DFT results

compound; symmetry; case; method; enthalpy of formation [eV atom⁻¹]
KEu2Br6; P-31m; -; r2SCAN+rVV10; -2.10
VCo2B4; Immm; -; r2SCAN+rVV10; -0.53
Li2HgSiS2Se2; Fmm2; -; revTPSS; -0.82
Y2Co3RuSi2Ge2; Pmm2; 1 + 1 superlattice; PBEsol; -0.78
HfZnGa2; P4/mmm; -; r2SCAN; -0.42
La2Ru4ZnGe3; P-4m2; -; MACE-MPA-0 (machine-learned potential); -0.50
MnTiSe5; P2_1/m; -; r2SCAN+rVV10; -0.85
Y8GeP3S4; R-3m; -; r2SCAN; -2.04
NpRh2Ge2; I4/mmm; -; r2SCAN; -0.83
Gd2SnO5; Cm; -; r2SCAN+rVV10; -3.09
TiAu3; P4/mmm; -; PET-OMat-S (machine-learned potential); -0.29
HgGeSe; Pmn21; -; PET-OMAD-S (machine-learned potential); -0.12
Sn7Sb2Te2; R-3m; -; PBEsol; -0.09
Mo2C8O2NCl4; Amm2; -; r2SCAN+rVV10; -0.68
TlAlTe2; I-42d; -; r2SCAN; -0.50
IrZn6; Fm-3m; -; r2SCAN; -0.16